{"compound": "Zr2Fe3Si(0001) surface", "space_group": "P6_3/mmc, No. 194", "method": "r²SCAN", "Ead of F using r²SCAN [eV]": -2.248}